[r²SCAN+rVV10 with HSE06 band edges] C4H6AgN3 in I-42d, #122, H vacancy, Wyckoff 16e, x = 0.06, y = 0.62, z = 0.63, equilibrated with the competing phases the compound would decompose into: defect formation energy with EF halfway between the VBM and CBM = 1.26 eV
[r²SCAN+rVV10 with HSE06 band edges] Ba2MgBiSb in Cmc2_1, #36, Mg vacancy, growth conditions giving the lowest defect formation energy: defect formation energy with EF halfway between the VBM and CBM = 1.25 eV
[r²SCAN+rVV10 with HSE06 band edges] CdIn4As4S in R3m, #160, S vacancy, growth conditions giving the lowest defect formation energy (remark: further charges may be stable): defect formation energy with EF halfway between the VBM and CBM = 1.22 eV
[r²SCAN with HSE06 band edges] Bi3Al5O12 in Ia-3d, #230, Al-on-Bi antisite, growth conditions giving the lowest defect formation energy (remark: further charges may be stable): defect formation energy with EF halfway between the VBM and CBM = 2.07 eV
[r²SCAN with HSE06 band edges] SrCa(CO3)2 in Pmc2_1, #26, O vacancy, 2b (0.5 0.15 0.88), allowed μi giving the lowest defect E_form: defect formation energy with EF halfway between the VBM and CBM = 2.02 eV
[r²SCAN with HSE06 band edges] Ga2AlN3 in Imm2, #44, C substitutional on N, defect at 4d (0, 0.16, 0.76), synthesis conditions under which it forms most readily: defect formation energy with EF halfway between the VBM and CBM = 2.34 eV
[r²SCAN with HSE06 band edges] monoclinic Ag2CO3, Ag self-interstitial, in equilibrium with the competing phases the host would decompose into (remark: further charges may be stable): defect formation energy with EF halfway between the VBM and CBM = 1.82 eV
[r²SCAN with HSE06 band edges] cuspidine (Ca4Si2O7F2), F-on-O antisite, Wyck. 4e, frac. coords 0.3 0.54 0.84, defect's lowest-energy growth limit: defect formation energy with EF halfway between the VBM and CBM = 0.11 eV
[r²SCAN+rVV10 with HSE06 band edges] zinc blende MgSe in F-43m, #216, Al substitutional on Mg, growth conditions giving the lowest defect formation energy (remark: further charges may be stable): defect formation energy with EF halfway between the VBM and CBM = -0.32 eV
[r²SCAN+rVV10 with HSE06 band edges] monoclinic As2Se3, Se self-interstitial, growth conditions giving the lowest defect formation energy: defect formation energy with EF halfway between the VBM and CBM = 1.11 eV
[r²SCAN with HSE06 band edges] ZnS in P3m1, F on S's site, site 1a at 0 0 0.34, in the growth that favours it most: defect formation energy with EF halfway between the VBM and CBM = 0.98 eV
[r²SCAN with HSE06 band edges] SrMg2N2 in P-3m1, #164, S substitutional on N, growth conditions giving the lowest defect formation energy: defect formation energy with EF halfway between the VBM and CBM = 1.77 eV
[r²SCAN+rVV10 with HSE06 band edges] spinel CdSc2Se4, Co substitutional on Sc, growth conditions giving the lowest defect formation energy: defect formation energy with EF halfway between the VBM and CBM = 0.98 eV
[r²SCAN+rVV10 with HSE06 band edges] C20H44Li2N4 in P-1, #2, H vacancy, chemical potentials from equilibrium with the compound's decomposition products, position 2i, (x, y, z) = (0.46, 0.12, 0.08) (remark: further charges may be stable): defect formation energy with EF halfway between the VBM and CBM = 1.54 eV
[r²SCAN with HSE06 band edges] BiCoSe in P2_13, #198, Se vacancy, growth conditions giving the lowest defect formation energy: defect formation energy with EF halfway between the VBM and CBM = 2.28 eV
[r²SCAN+rVV10 with HSE06 band edges] KNaTe in Pnma, #62, Na self-interstitial, growth conditions giving the lowest defect formation energy: defect formation energy with EF halfway between the VBM and CBM = 0.12 eV
[r²SCAN with HSE06 band edges] Ag2PSe3 in P2_12_12_1, #19, O substitutional on Se, Wyck. 4a, frac. coords. 0.24 0.2 0.79, most defect-favoring growth limit: defect formation energy with EF halfway between the VBM and CBM = 0.80 eV
[r²SCAN with HSE06 band edges] BaGa2Si2O8 in C2/c, #15, O self-interstitial, growth conditions giving the lowest defect formation energy: defect formation energy with EF halfway between the VBM and CBM = 2.80 eV
[r²SCAN with HSE06 band edges] BaCu6Ge2S8 in Pbcm, #57, Ba vacancy, growth conditions giving the lowest defect formation energy (remark: further charges may be stable): defect formation energy with EF halfway between the VBM and CBM = 0.74 eV
[r²SCAN+rVV10 with HSE06 band edges] zinc blende GaSb in F-43m, #216, Sb self-interstitial, growth conditions giving the lowest defect formation energy: defect formation energy with EF halfway between the VBM and CBM = 3.46 eV
[r²SCAN+rVV10 with HSE06 band edges] zinc-blende InP in F-43m, K on In's site, in the growth that favours it most (remark: further charges may be stable): defect formation energy with EF halfway between the VBM and CBM = 3.47 eV
[r²SCAN with HSE06 band edges] CuMg2InS4 in I-42m, #121, Eu substitutional on In, growth conditions giving the lowest defect formation energy: defect formation energy with EF halfway between the VBM and CBM = 1.40 eV
[r²SCAN with HSE06 band edges] Hf2N2Se in P6_3/mmc, #194, Se vacancy, growth conditions giving the lowest defect formation energy (remark: further charges may be stable): defect formation energy with EF halfway between the VBM and CBM = 0.92 eV
[r²SCAN with HSE06 band edges] CaBi2Ta2O9 in Cmc2_1, #36, Ti substitutional on Ta, growth conditions giving the lowest defect formation energy (remark: further charges may be stable): defect formation energy with EF halfway between the VBM and CBM = 0.00 eV
[r²SCAN with HSE06 band edges] Li4WO5 in P-1, interstitial H, in the growth that favours it most (remark: further charges may be stable): defect formation energy with EF halfway between the VBM and CBM = 0.32 eV
[r²SCAN+rVV10 with HSE06 band edges] antiperovskite Sr3SnO, Sn-on-O antisite, growth conditions giving the lowest defect formation energy (remark: further charges may be stable): defect formation energy with EF halfway between the VBM and CBM = 4.38 eV
[r²SCAN with HSE06 band edges] orthorhombic-I HfO2 in Pbca, #61, Hf self-interstitial, growth conditions giving the lowest defect formation energy (remark: further charges may be stable): defect formation energy with EF halfway between the VBM and CBM = 2.67 eV
[r²SCAN with HSE06 band edges] Ga3Al2P3S3 in Pmm2, #25, N substitutional on S, Wyck. 2h, x/a = 0.5, y/b = 0.34, z/c = 0.73, allowed chemical potentials that minimize the defect's E_f (remark: further charges may be stable): defect formation energy with EF halfway between the VBM and CBM = 1.67 eV
[r²SCAN with HSE06 band edges] Y6WO12 in R-3, #148, Zr substitutional on Y, growth conditions giving the lowest defect formation energy (remark: further charges may be stable): defect formation energy with EF halfway between the VBM and CBM = -0.88 eV
[r²SCAN+rVV10 with HSE06 band edges] CuScSb2S5 in Cmc2_1, #36, interstitial H, growth conditions giving the lowest defect formation energy: defect formation energy with EF halfway between the VBM and CBM = 1.27 eV
[r²SCAN with HSE06 band edges] YVO4 in I41/amd, V vacancy, in the growth that favours it most (remark: further charges may be stable): defect formation energy with EF halfway between the VBM and CBM = 5.57 eV
[r²SCAN+rVV10 with HSE06 band edges] MgCdTeSe in R3m, #160, Li substitutional on Mg, growth conditions giving the lowest defect formation energy: defect formation energy with EF halfway between the VBM and CBM = -0.26 eV